| Crystal | Symmetry | Method | Result |
|---|---|---|---|
| K2Pd2CoS4 | Fmmm | DFT-r2SCAN | unit cell volume (36 atoms) 824.0 Å³ |
| 2-MnP4 | P-1 | revTPSS | unit cell volume (Z = 2) 142.9 Å³ |
| RbAgRuCl6 | C2 | r²SCAN+rVV10 | unit cell volume (36 atoms) 985.7 Å³ |
| YPdCuSn | F-43m | DFT-r2SCAN | unit cell volume (16 atoms) 298.4 Å³ |
| C9H6INO | P21/c | r²SCAN+rVV10 | unit cell volume 810.7 Å³; number of formula units Z 4 |
| Rh2TiSn | I4/mmm | BEEF-vdW | unit cell volume (Z = 2) 128.2 Å³ |
| sodium bismuth sulfide (NaBiS2) | R-3m | PET-OMat-S (machine-learned potential) | unit cell volume (hexagonal axes) 292.9 Å³; number of atoms in the cell 12 |
| rock-salt MgS | Fm-3m | DFT-PBEsol | unit cell volume (Z = 4) 138.9 Å³ |
| ScGa2AlN4 | P-42m | PET-MAD-S 1.6 (machine-learned potential) | unit cell volume (8 atoms) 95.02 Å³; volume per atom 11.88 Å³ |
| half-Heusler YNiBi | - | r²SCAN+rVV10 | unit cell volume (Z = 4) 264.8 Å³ |
| HfPtS2 | R-3m | DFT (LDA) | unit cell volume (hexagonal axes, 12 atoms) 221.9 Å³ |
| Ti2MoSeTe5 | Cm | r²SCAN+rVV10 | unit cell volume 468.1 Å³; number of atoms in the cell 18; volume per atom 26.01 Å³ |
| YIG garnet | - | r²SCAN+rVV10 | unit cell volume (Z = 8) 1869 Å³; volume per atom 11.68 Å³ |
| beta-brass (CuZn) | Pm-3m | rSCAN | unit cell volume (2 atoms) 24.93 Å³; volume per atom 12.46 Å³ |
| Ag4SiGeS6 | Cm | PET-OMat-S+D3(BJ) (machine-learned potential) | unit cell volume 509.1 Å³; number of formula units Z 2 |
| LaRh2B2C | I4/mmm | DFT-PBEsol | unit cell volume (Z = 2) 152.2 Å³ |
| TaWMo2 | Cmm2 | MACE-MPA-0 (machine-learned potential) | unit cell volume (8 atoms) 131.4 Å³; volume per atom 16.42 Å³ |
| Zn2STe | P3m1 | DFT (LDA) | unit cell volume (8 atoms) 185.9 Å³ |
| CoNb | Pm-3m | MS1 | unit cell volume 29.11 Å³; number of atoms in the cell 2 |
| AlVC2 | P3m1 | PET-OMat-S (machine-learned potential) | unit cell volume 85.70 Å³; number of atoms in the cell 8 |
| Ge32NSe31 | Pm-3m | DFT-r2SCAN | unit cell volume 1395 Å³; number of atoms in the cell 64; volume per atom 21.79 Å³ |
| TaNb3Co4Si4 | P-43m | DFT-HSE06 | unit cell volume 172.7 Å³; number of formula units Z 1 |
| Ba2TaWO6 | Fm-3m | DFT-r2SCAN | unit cell volume (40 atoms) 545.6 Å³ |
| NiGaIO6 | P-31c | DFT-r2SCAN | unit cell volume (18 atoms) 191.5 Å³; volume per atom 10.64 Å³ |